{"compound": "CuGaSe4Sn", "space_group": "I-4", "method": "an independent-particle absorption spectrum (r2SCAN, shifted to HSE06's gap)", "long-wave birefringence by independent particles": 0.017, "spread of the onset of absorption between polarisations [eV]": 0.04, "long-wave refractive index by independent particles": 2.88, "electronic permittivity by independent particles": 8.28, "calculated height of the onset of absorption above the band gap [eV]": 0.05}
{"compound": "BrInTe", "space_group": "P3m1", "method": "r2SCAN+rVV10 with independent particles and HSE06's gap, at long wavelengths", "long-wave birefringence by independent particles": 0.105, "long-wave refractive index by independent particles": 2.41}
{"compound": "AsCdPSn", "space_group": "I212121", "method": "r2SCAN with independent particles and HSE06's gap, at long wavelengths", "long-wave birefringence by independent particles": 0.048, "long-wave refractive index by independent particles": 3.36}
{"compound": "CuNpSe2", "space_group": "P21/c", "method": "r2SCAN with independent particles and HSE06's gap, at long wavelengths", "long-wave birefringence by independent particles": 0.163, "long-wave refractive index by independent particles": 3.17}